crystal	symmetry	theory	pressure derivative of the band gap [meV/GPa]	computed volume deformation potential of the band gap aV [eV]	computed hydrostatic deformation potential of the lowest direct gap (dE/d ln V) [eV]	bulk modulus B [GPa]
CaMgO₆Te₂	C2/c	DFT (r2SCAN)	-119	4.56	4.71	38.3